Computed values

r²SCAN+U run on tungsten(III) iodide (P63/mcm) finished: D_calc = 5.72 g/cm^3
r2SCAN meta-GGA run on NiMnVO4 (Imma) finished: D_calc = 5.11 g/cm^3, cohesive energy = 5.46 eV/atom